Computed values

Ca3PdZn3 (No. 12) was studied in DFT-r2SCAN, where its volume-normalized absorption cross section of a small nanosphere in water (400–700 nm) equals 35 μm²/μm³ and its volume-normalized absorption cross section of a small nanosphere in water (700–1350 nm) equals 4.5 μm²/μm³.